DFT results

Formula & Symmetry & Theory & Crystal density [g/cm3] & Energy relative to competing phases [meV per atom] & Cohesion energy [eV atom⁻¹] \\
\hline
orthorhombic Li2CdO2 & Fdd2, no. 43 & r²SCAN & 4.89 & 56 & 3.62 \\